DFT results

## ordered CaTe0.8S0.2 (Immm, no. 71)
r2SCAN+rVV10 results
E_hull: 41 meV atom⁻¹
cohesive energy (E_coh): 4.41 eV per atom
crystal density: 4.10 g cm⁻³
formation energy per atom including spin-orbit coupling: -1.990 eV per atom

## SrCa6Ir (C2/c, no. 15)
r2SCAN meta-GGA results
E_hull: 21 meV atom⁻¹
cohesive energy (E_coh): 2.84 eV per atom
crystal density: 2.66 g cm⁻³
formation energy per atom including spin-orbit coupling: -0.143 eV per atom

## GaPSe4 (P21/c, no. 14)
r2SCAN+rVV10 results
E_hull: 0.0 meV atom⁻¹
cohesive energy (E_coh): 3.24 eV per atom
crystal density: 4.36 g cm⁻³

## KLiSiAs2 (C2/m, no. 12)
r2SCAN meta-GGA results
E_hull: 24 meV atom⁻¹
cohesive energy (E_coh): 3.11 eV per atom
crystal density: 3.19 g cm⁻³

## TaOF3 (tantalum oxide trifluoride) (P42/mnm, no. 136)
r2SCAN+rVV10 results
E_hull: 72 meV atom⁻¹
cohesive energy (E_coh): 6.14 eV per atom
crystal density: 6.40 g cm⁻³
formation energy per atom including spin-orbit coupling: -3.368 eV per atom

## HgPSe2S (P-1, no. 2)
r2SCAN+rVV10 results
E_hull: 0.0 meV atom⁻¹
cohesive energy (E_coh): 2.78 eV per atom
crystal density: 5.47 g cm⁻³
formation energy per atom including spin-orbit coupling: -0.230 eV per atom

## LaNi2O4 (C2/c, no. 15)
r2SCAN+U results
E_hull: 148 meV atom⁻¹
crystal density: 6.33 g cm⁻³

## C18H10F4 (P-1, no. 2)
r2SCAN+rVV10 results
E_hull: 233 meV atom⁻¹
cohesive energy (E_coh): 5.42 eV per atom
crystal density: 1.62 g cm⁻³

## FrHgPuSe3 (Cmcm)
r2SCAN+rVV10 results
E_hull: 0.0 meV atom⁻¹
crystal density: 7.71 g cm⁻³
formation energy per atom including spin-orbit coupling: -1.316 eV per atom

## Rb2RuTa3O12 (R-3m)
r2SCAN meta-GGA results
E_hull: 45 meV atom⁻¹
cohesive energy (E_coh): 6.03 eV per atom
crystal density: 5.99 g cm⁻³
formation energy per atom including spin-orbit coupling: -2.378 eV per atom

## BaLa2S4 (Cmcm, no. 63)
r2SCAN+rVV10 results
E_hull: 38 meV atom⁻¹
cohesive energy (E_coh): 5.77 eV per atom
crystal density: 4.43 g cm⁻³
lab value: BaLa2S4 (Th3P4 type, I-43d): density = 5.09 g/cm³ (X-ray density)

## AcHI2 (R3m)
r2SCAN+rVV10 results
E_hull: 0.0 meV atom⁻¹
cohesive energy (E_coh): 3.80 eV per atom
crystal density: 6.13 g cm⁻³
formation energy per atom including spin-orbit coupling: -1.519 eV per atom